Computed values

Calculations on LiAlTe$_2$ [Pna2$_1$, No. 33] with HSE06+D3 yield a magnetic moment per formula unit of 0.00 μB.
Calculations on Y2RuO6 [P2/c] with r²SCAN yield a magnetic moment per formula unit of 0.00 μB.
Calculations on NiPS4 [C2/m] with r2SCAN+rVV10 yield a magnetic moment per formula unit of 1.00 μB.
Calculations on MgCeSn [I4/mmm, No. 139] with LDA+SOC (remark: another spin order may be lower) yield a magnetic moment per formula unit of 0.77 μB.
With r²SCAN, we obtain for Ni$_5$Ir [P4/mmm, No. 123] a magnetic moment per formula unit of 4.21 μB.
Calculations on RhCo$_2$Al$_3$ [P4/mmm, No. 123] with GGA-PBEsol yield a magnetic moment per formula unit of 0.15 μB.
With r²SCAN, we obtain for K2Am2Ti3O10 [Fmm2] a magnetic moment per formula unit of 12.00 μB.
Calculations on (SO$_2$)(Cl$_2$)$_2$ [Fdd2, No. 43] with r2SCAN+D4 yield a magnetic moment per formula unit of 0.00 μB.